We ran r2SCAN meta-GGA on Hf3 N6 Sc2 Ta1 in C2/m and found that its conventional cell volume (24 atoms) is 270.5 Å³.

When Hg1 Li2 Se4 Si1 in I-42m is calculated with r2SCAN meta-GGA, the cell volume is 384.0 Å³ and the number of formula units Z is 2.

We ran DFT (PBEsol) on Hg1 Pb2 Se1 Te2 in P1 and found that its cell volume (6 atoms) is 186.1 Å³ and its volume per atom is 31.01 Å³.

When Bi2 Ge1 In4 S1 in I-42m is calculated with HSE06 hybrid DFT, the volume of the conventional unit cell is 527.2 Å³ and the number of formula units Z is 2.

When Al1 Ga3 La2 Y2 in P-4m2 is calculated with PET-OMAD-S (machine-learned potential), the volume of the unit cell is 190.8 Å³ and the number of atoms in the cell is 8.

When Nb1 O8 Ta1 V2 in Immm is calculated with DFT (PBE), the unit cell volume is 269.2 Å³ and the number of formula units Z is 2.

We ran r2SCAN+rVV10 on O4 Tl3 V1 in P6_3 and found that its unit-cell volume (16 atoms) is 312.3 Å³.

When Cd5 Mg3 S5 Te3 in P3m1 is calculated with DFT (PBEsol), the volume of the unit cell is 437.2 Å³, the number of atoms in the cell is 16 and the volume per atom is 27.32 Å³.

When Ca2 O7 Ta2 in Fd-3m is calculated with r2SCAN meta-GGA, the conventional cell volume is 1135 Å³ and the number of formula units Z is 8.

When ThCr2Si2-type LaPd2As2 is calculated with r2SCAN meta-GGA, the conventional cell volume is 195.7 Å³, the number of formula units Z is 2 and the volume per atom is 19.57 Å³.

We ran r2SCAN meta-GGA on Au5 Pd1 Sr6 in Cmmm and found that its unit-cell volume (24 atoms) is 652.8 Å³.

When Cu2 Hg1 S4 Sn1 in I-42m is calculated with r2SCAN meta-GGA, the unit cell volume (Z = 2) is 341.4 Å³.

We ran HSE06 hybrid DFT on Ca2 P1 in Pnnm and found that its cell volume V (6 atoms) is 193.6 Å³.

When Sr2YAgF8 in I4/mmm is calculated with HSE06 hybrid DFT, the unit cell volume (Z = 2) is 371.1 Å³.

When Cl1 La1 Te1 in P6_3mc is calculated with PET-MAD-S 1.6+D3(BJ) (machine-learned potential), the unit-cell volume is 200.1 Å³ and the number of atoms in the cell is 6.

When Al1 Ta3 in Cmcm is calculated with revTPSS, the unit cell volume is 272.5 Å³ and the number of atoms in the cell is 16.

When H3 Hf3 I3 Se1 Te2 in Cm is calculated with DFT-LDA, the unit cell volume (24 atoms) is 493.6 Å³ and the volume per atom is 20.57 Å³.

We ran DFT (PBE) on B3 ZnO and found that its unit-cell volume (Z = 4) is 98.64 Å³.

We ran r2SCAN meta-GGA on Au1 Pt2 Rh2 in I4/mmm and found that its conventional cell volume is 151.0 Å³ and its number of formula units Z is 2.

When Al1 Ga1 N1 P1 in R3m is calculated with DFT-LDA, the unit cell volume (hexagonal axes, 12 atoms) is 177.6 Å³.

When Sc3Pd2PtSn3 in P-6 is calculated with r2SCAN meta-GGA, the unit cell volume (9 atoms) is 175.6 Å³ and the volume per atom is 19.51 Å³.

When Au2HgSiTe4 in I-42m is calculated with r2SCAN meta-GGA, the unit cell volume (Z = 2) is 495.3 Å³.

We ran HSE12 on S1 Si3 Te2 Y6 in C2/m and found that its cell volume V is 614.0 Å³ and its number of formula units Z is 2.

We ran r2SCAN meta-GGA on Dy4 Ge1 Se3 in I4/mmm and found that its unit cell volume (Z = 2) is 385.1 Å³.